1. cubic SnEuLi₂ (space group Fm-3m): DFT (r2SCAN) cell volume V 348.0 Å³, number of atoms in the cell 16
2. triclinic NbTa₃S₁₀ (space group P1): DFT-PBEsol volume of the unit cell (14 atoms) 285.6 Å³
3. La2Te2S (space group R-3m): HSE06+D3 cell volume (hexagonal axes, 15 atoms) 534.3 Å³, volume per atom 35.62 Å³
4. cubic GaAl₃Sb₄ (space group P-43m): PBE+D4 cell volume V 233.1 Å³, number of formula units Z 1, volume per atom 29.13 Å³
5. Sn4Te3Se (space group Pm-3m): DFT-PBEsol cell volume V 238.6 Å³, number of formula units Z 1
6. Ge2BiSbTe2Se3 (space group Cm): MACE-MPA-0 (machine-learned potential) unit cell volume 544.3 Å³, number of atoms in the cell 18
7. triclinic Np₂TlBr₈ (space group P-1): r²SCAN+U unit cell volume (Z = 1) 342.0 Å³
8. Zr3Ni3Sb4 (space group I-43d): DFT (r2SCAN) unit-cell volume 752.8 Å³, number of formula units Z 4
9. tetragonal Ru₃Nb₂Mg (space group P4/mmm): mBEEF unit cell volume 92.38 Å³, number of formula units Z 1, volume per atom 15.40 Å³
10. tetragonal InCuPd₂ (space group P4/mmm): DFT-PBEsol volume of the unit cell (Z = 1) 59.85 Å³, volume per atom 14.96 Å³
11. orthorhombic VNbTi₂Ge₈ (space group C222): SevenNet-l3i5 (machine-learned potential) conventional cell volume (24 atoms) 382.2 Å³
12. rhombohedral zinc selenide (space group R3m): DFT (r2SCAN) unit cell volume (hexagonal axes, 18 atoms) 409.4 Å³